DFT results

| formula | space group | method | remark | energy of formation [eV per atom] |
|---|---|---|---|---|
| monoclinic KBiCuBr$_5$ | C2/c | r²SCAN+rVV10 | - | -0.97 |
| orthorhombic PdPt$_2$AuO$_6$ | Cmmm | DFT-r2SCAN | - | -0.47 |
| orthorhombic La$_3$Pd$_3$Zn | Cmcm | DFT-r2SCAN | - | -0.75 |
| tetragonal Rb$_2$MgGeTe$_4$ | I$\bar{4}$2m | SCAN | doubtful: it includes the strain energy of another functional's geometry | -0.82 |
| monoclinic CaSiGeO$_5$ | C2/c | DFT-PBEsol | - | -2.60 |
| YPd5Ge | P4/mmm | DFT-HSE06 | - | -0.95 |
| rhombohedral Mg$_2$PtZn$_3$ | R$\bar{3}$m | DFT-r2SCAN | - | -0.48 |
| rhombohedral Ba$_6$PtAu$_2$In | R3 | DFT-r2SCAN | - | -0.59 |